Calculated properties

formula; space group; functional; long-wavelength limit of the optical refractive index n∞; high-frequency dielectric constant; index of refraction n for 589 nm light; birefringence Δn at long wavelengths; birefringence at 589 nm; direct absorption edge (α = 1 μm⁻¹) [eV]
ordered Cs0.5Na0.5TlBr4; No. 82; r2SCAN+rVV10 shifted to the HSE06 gap; 1.94; 3.76; 2.06; 0.035; 0.047; 2.66
PtS2; No. 61; r2SCAN+rVV10 shifted to the HSE06 gap; 2.94; 8.64; 3.23; 0.803; 1.009; 2.70